Calculated properties

formula	space group	functional	result
MgCu₇	Fm3̄m, no. 225	r2SCAN	unscreened free-electron (Drude) plasma energy 8.20 eV; lowest plasmon energy 10.05 eV; Q_LSP (−ε′/ε″) at 633 nm 2.0; solar absorptance of an opaque sample 19 %; light transmittance τv of a 10 nm layer 46 %; interband ε2 averaged over 800–2500 nm 9.2
Ti4PdC2	Cmcm	r2SCAN	unscreened free-electron (Drude) plasma energy 3.19 eV; lowest bare plasma energy over all polarisations 1.84 eV; lowest plasmon energy 15.31 eV; solar absorptance of an opaque sample 45 %; light transmittance τv of a 10 nm layer 30 %; width of the hyperbolic region 0.00 eV
FeCoAl2	I4/mmm	r2SCAN	unscreened free-electron (Drude) plasma energy 3.51 eV; lowest bare plasma energy over all polarisations 3.41 eV; lowest plasmon energy 19.47 eV; solar absorptance of an opaque sample 49 %; light transmittance τv of a 10 nm layer 28 %; width of the hyperbolic region 0.00 eV
Y₆ScSe₈	Fm3̄m, no. 225	r2SCAN+rVV10	unscreened free-electron (Drude) plasma energy 4.23 eV; lowest plasmon energy 2.04 eV; width of the transparency window above the plasmon 0.00 eV; Q_LSP (−ε′/ε″) at 633 nm 0.23; solar absorptance of an opaque sample 47 %; light transmittance τv of a 10 nm layer 83 %